Computed values

According to r2SCAN, Ca2AuIn in P4/mmm has a net magnetic moment of 0.00 μB/formula unit.

At the B3LYP level, CeCu2Si2 in I4/mmm shows a net magnetic moment of 1.01 μB/formula unit.

According to PBE+D2, FeCoNi2 in R-3m (remark: another spin order may be lower) has a net magnetic moment of 5.50 μB/formula unit.

According to MGGAC, CrRh2Ni9 in P4/mmm (remark: another spin order may be lower) has a net magnetic moment of 10.96 μB/formula unit.